Q: What does r2SCAN give for Zn₁₆CuSc₂ (space group R3m, #160)?
A: The EFG V_zz (Cu) is -1.52 ×10²¹ V/m², the Cu-site field-gradient asymmetry parameter is 0.00, the Cu NQCC (absolute value) is 8.11 MHz and the highest pure quadrupole resonance frequency of copper is 4.05 MHz.

Task: estimate the r2SCAN+D3(BJ) result for H₂As₂ZrO₆ (space group P3̄m1, #164).
Answer: volume per atom 13.4 Å^3/atom

Q: What does r2SCAN with HSE06 band edges give for a missing oxygen atom in ZnCa₅O₆ (space group C2/m, #12) (Wyckoff position 8j (0.24, 0.34, 0.75)) (remark: further charges may be stable)?
A: The PL band width W(300 K) for hole capture by the +1 state is 0.61 eV.

Q: What does SevenNet-0 (machine-learned potential) give for Sc2CS (space group R3m) (+2% biaxial strain in the (0001) plane)?
A: The volume per atom is 15.7 Å^3/atom.

Q: What does PBEsol give for yttrium monocarbide (YC) (space group P6̄m2, #187)?
A: The formation energy from the elements is 0.39 eV per atom.

Q: What does r2SCAN give for Nb2Cr3Si (space group R-3m)?
A: The average QTAIM atomic volume of Nb is 14.7 Å^3, the average QTAIM atomic volume of Cr is 12.3 Å^3 and the average QTAIM atomic volume of Si is 15.8 Å^3.

Task: estimate the r2SCAN result for Ga₉Pd₃Ca₂ (space group C2/c, #15).
Answer: ħω_p 3.41 eV, r.m.s. Fermi speed 7.20 ×10⁵ m/s, resistivity–mean free path product (ρλ) 32.1 ×10⁻¹⁶ Ω m², plasma frequency along the direction where it is lowest 2.89 eV, ω_p,max 3.66 eV and resistivity scaling figure of merit ρλ for the best axis 27.6 ×10⁻¹⁶ Ω m²

Task: estimate the HSE06 result for lithium orthogermanate (Li₄GeO₄) (space group Cmcm, #63).
Answer: computed band gap 6.22 eV

Q: What does r2SCAN+rVV10 give for cuprous oxide (110) (Pn3̄m) on lanthanum hafnate (110) (Fd3̄m)?
A: The work of separation W_sep is 1.33 J/m2, the d_min (film–substrate) is 1.80 Å and the interface dipole is 1.45 eV.

Task: estimate the r2SCAN+rVV10 result for Bi₂SnGa (space group P4/mmm, #123).
Answer: computed band gap 0.00 eV

Q: What does PBEsol give for chalcopyrite silver gallium sulfide (space group I4̄2d, #122)?
A: The rigidity modulus μ of the isotropic aggregate is 21.9 GPa, the Young's modulus of a randomly oriented polycrystal is 59.7 GPa, the Poisson coefficient ν in the isotropic approximation is 0.363, the elastic constant C11 is 94.0 GPa, the elastic constant C12 is 64.8 GPa and the elastic constant C13 is 62.5 GPa.
In the lab, it shows a shear modulus of 19 GPa, a Young's modulus of 52 GPa, a Poisson's ratio of 0.37, a C11 of 87.9 GPa (chalcopyrite, Brillouin scattering), a C12 of 58.4 GPa (tetragonal, single crystal, 298 K) and a C13 of 59.2 GPa (chalcopyrite, Brillouin scattering).

Q: What does r2SCAN give for NbCoAu (space group Cmcm)?
A: The elastic stiffness constant C11 is 203 GPa, the elastic stiffness constant C12 is 140 GPa, the elastic stiffness constant C13 is 158 GPa, the elastic stiffness constant C22 is 281 GPa, the elastic stiffness constant C23 is 144 GPa and the elastic stiffness constant C33 is 250 GPa.